B₈LuSc₃ (space group #191) was studied in DFT-PBEsol, where its elastic-constant Debye temperature TD equals 910.2 K.

MoP₃SnTa₃ (space group #38) (on the lattice of Ta3MoAsP3) was studied in DFT (r2SCAN), where its average DOS within approximately ±0.2 eV of the Fermi level equals 0.365 states/eV per atom.

Within r2SCAN+rVV10, Mn(C3H6O)2(SCN)2 (space group P-1) is found to have a first-order pressure coefficient of the electronic gap of -23.4 meV/GPa, a calculated band gap volume deformation potential of 0.30 eV, a calculated volume deformation potential of the minimum direct band gap of 0.41 eV, a fractional change in magnetic moment per fractional change in volume of 0.01 and a bulk modulus −V(∂P/∂V) of 12.7 GPa.

Within r2SCAN+rVV10, CaLa₃Te₄ (space group #65) is found to have a calculated band gap with SOC of 0.00 eV.

Hole-type charge carriers in Ge₂N₃Na (space group #36) was studied in HSE06+SOC, where its S at carrier concentration 1e+18 cm⁻³ and T = 900 K equals 850 uV/K, its S at carrier concentration 1e+19 cm⁻³ and T = 900 K equals 652 uV/K, its S at carrier concentration 1e+20 cm⁻³ and T = 900 K equals 453 uV/K and its S at carrier concentration 1e+21 cm⁻³ and T = 900 K equals 256 uV/K.

C₁₈H₁₂CuKN₂O₂ (space group #2) was studied in r2SCAN+rVV10, where its energy above the hull (EAH) equals 196 meV/atom, its energy of cohesion equals 5.34 eV/atom and its density ρ equals 1.78 g cm⁻³.

C replacing P complexed with an In vacancy defect (C_P–Vac_In) in ZB indium monophosphide was studied in hybrid DFT (HSE06) (remark: C_P–v_In(0) can rearrange into a lower defect; C_P–v_In can rearrange into a lower defect; v_In(0) can rearrange into a lower defect; the host may rearrange around v_In(0); v_In can rearrange into a lower defect), where its binding energy (neutral pair from neutral constituents, energy cost of separating the pair) equals 1.88 eV.

Within DFT (r2SCAN), BaF₆Nb (space group #12) is found to have a μ_Nb of 0.48 μB.